Calculations on Co1 O6 Sc1 Sr3 (R3̄c, rhombohedral) with r²SCAN+U yield a nearest-neighbour bond length d(Co–O) of 1.96 angstrom, a nearest-neighbour bond length d(Sc–O) of 2.13 angstrom and a nearest-neighbour bond length d(Sr–O) of 2.50 angstrom.